First-principles data

According to DFT-r2SCAN, a neutral strontium-site vacancy (VSr) in Sr<sub>3</sub>Ga<sub>3</sub>Ge<sub>2</sub>SbO<sub>14</sub> in P321 (Sr-rich limit) has a ΔE<sub>f</sub> of 11.05 eV.

At the r2SCAN+U level, actinium plutonium oxide (AcPuO<sub>5</sub>) in Immm shows a distance to the convex hull of 92 meV per atom and a density ρ of 7.32 g/cm³.

At the r2SCAN+rVV10 shifted to the HSE06 gap level, La<sub>2</sub>NI<sub>2</sub>F in Ibam shows a direct absorption onset at α = 1 μm⁻¹ of 4.34 eV, a computed absorption onset relative to the band gap of 0.67 eV, a direct absorption onset at α = 10 μm⁻¹ of 4.57 eV, a 589 nm absorption coefficient due to k-conserving transitions of 0.00 per μm and an ideal solar cell efficiency for a 0.5 μm thick absorber with direct absorption only of 0.0 %.

According to DFT-r2SCAN, the MoSi<sub>2</sub>/Si(111) interface, with Y segregation has an areal energy density of the interface of 1.20 J m⁻².